Computed values

With HSE06 + spin-orbit coupling, we obtain for positive charge carriers (holes) in β-HfB2O5 a thermoelectric power (TEP) at 600 K with doping of 1e+18 per cubic centimetre of 814 μV/K, a thermoelectric power (TEP) at 600 K with doping of 1e+19 per cubic centimetre of 616 μV/K, a thermoelectric power (TEP) at 600 K with doping of 1e+20 per cubic centimetre of 418 μV/K and a thermoelectric power (TEP) at 600 K with doping of 1e+21 per cubic centimetre of 223 μV/K.